First-principles data

compound, symmetry, case, theory, largest Sb–ligand distance in the first coordination shell [Å], strain component in the direction normal to (100) [%]
Mo3AlGa2Sb3, Fmm2, -2.4% biaxial strain in the (100) plane, DFT (r2SCAN), 2.881, 0.937